When NiGaCr4S8 (F-43m) is calculated with r2SCAN meta-GGA, the C_V,m at 50 K is 43 J/(mol K), the C_V,m at 100 K is 143 J/(mol K), the C_V,m at 200 K is 263 J/(mol K), the C_V,m at 298 K is 305 J/(mol K), the C_V,m at 600 K is 337 J/(mol K) and the C_V,m at 1000 K is 344 J/(mol K).
We ran GGA-PBEsol on cubic La₃ScO (Pm3̄m, #221) and found that its lowest zone-centre optic mode frequency (negative when imaginary) is 84.84 1/cm, its orientation-averaged linear thermal expansion coefficient α_L(300 K) is 9.941 ppm/°C, its Grüneisen constant γ at 300 K is 1.186, its C_P(T = 300 K) is 122.40 J/(mol K) and its S at 298.15 K is 195.40 J/(mol K).
We ran r2SCAN meta-GGA on orthorhombic Sc₃GaO₆ (Cmc2₁, #36) and found that its C_V,m at 50 K is 16 J/(mol K), its C_V,m at 100 K is 62 J/(mol K), its C_V,m at 200 K is 144 J/(mol K), its C_V,m at 298 K is 187 J/(mol K), its C_V,m at 600 K is 230 J/(mol K) and its C_V,m at 1000 K is 242 J/(mol K).
When AlSiS (R-3m) is calculated with first-order quasi-harmonic phonons in HSE06+D3 (with r²SCAN's k-mesh correction) (remark: relaxed again to a c axis 9% shorter than its try's), the coefficient of linear thermal expansion α_L at 300 K, averaged over directions (HSE06 hybrid functional) is 4.5 ppm/°C, the mean linear thermal expansion coefficient from 300 to 1000 K calculated with HSE06 is 5.4 ppm/°C, the mode-averaged Gruneisen parameter ⟨γ⟩ from HSE06 at T = 300 K is 0.343, the (∂P/∂T)_V at 300 K (HSE06) is 0.56 MPa/K, the HSE06 isobaric heat capacity at 300 K is 61.5 J/(mol K) and the α_a(300 K) from HSE06 is 3.6 ppm/°C.
We ran r²SCAN+U on tetragonal Mn₂ZrGe₄O₁₂ (P4/nbm, #125) and found that its S_vib(50 K) is 19 J/(mol K), its S_vib(100 K) is 80 J/(mol K), its S_vib(200 K) is 220 J/(mol K), its S_vib(298 K) is 346 J/(mol K), its S_vib(600 K) is 621 J/(mol K) and its S_vib(1000 K) is 849 J/(mol K).
When orthorhombic La₅FeAu₂ (Pbam, #55) is calculated with r2SCAN meta-GGA, the E_hull is 81 meV/atom, the cohesive energy E_c is 4.29 eV per atom, the density of states at the Fermi energy is 0.87 per eV per atom, the Sommerfeld constant without mass enhancement is 16.32 mJ/(mol K²), the crystal density is 8.31 g/cm³ and the ΔH_f (incl. SOC) is -0.409 eV per atom.
When Rh4AuIn3 (P4/mmm) is calculated with PBEsol+DMFT, the Sommerfeld coefficient γ is 10.712 mJ/(mol K²).
We ran r2SCAN meta-GGA on tetragonal YIn₂Sn (I4̄m2, #119) and found that its E_hull is 38 meV/atom, its cohesive energy E_c is 3.52 eV per atom, its density of states at the Fermi energy is 0.43 per eV per atom, its Sommerfeld constant without mass enhancement is 4.08 mJ/(mol K²), its crystal density is 7.25 g/cm³ and its ΔH_f (incl. SOC) is -0.475 eV per atom.
When HfSn2GeO8 (Cmm2) is calculated with GGA-PBEsol, the lowest zone-centre optic mode frequency (negative when imaginary) is 94.54 1/cm, the relative permittivity ε_r (electronic contribution, averaged over directions) is 4.586, the orientation-averaged linear thermal expansion coefficient α_L(300 K) is 3.749 ppm/°C, the Grüneisen constant γ at 300 K is 0.858, the C_P(T = 300 K) is 225.5 J/(mol K) and the S at 298.15 K is 215.4 J/(mol K).
We ran r2SCAN meta-GGA on tetragonal La₃Ni₂B₂N₃ (I4/mmm, #139) and found that its specific heat capacity at 300 K is 0.357 J/(g K) and its electronic part of the specific heat is 3 J/(mol K).
We ran PBEsol+DMFT on trigonal YZrPd₂Sb₂ (P3̄m1, #164) and found that its Sommerfeld coefficient γ is 6.702 mJ/(mol K²).
We ran r²SCAN+rVV10 on antiperovskite Sr₃SbN (Pm3̄m, #221) and found that its S_vib(50 K) is 30.0 J/(mol K), its S_vib(100 K) is 79.0 J/(mol K), its S_vib(200 K) is 148.0 J/(mol K), its S_vib(298 K) is 193.5 J/(mol K), its S_vib(600 K) is 277.5 J/(mol K) and its S_vib(1000 K) is 341.0 J/(mol K).